## a-W59Cu29Al12
r2SCAN meta-GGA results
remark: a learned potential made the glass; some cells are partly ordered; this method failed its lab check
combined electronic and vibrational thermal conductivity at 100 K: 1.93 W/(m K)
combined electronic and vibrational thermal conductivity at 150 K: 2.72 W/(m K)
combined electronic and vibrational thermal conductivity at 200 K: 3.47 W/(m K)
combined electronic and vibrational thermal conductivity at 250 K: 4.20 W/(m K)
combined electronic and vibrational thermal conductivity at 400 K: 6.36 W/(m K)
combined electronic and vibrational thermal conductivity at 500 K: 7.81 W/(m K)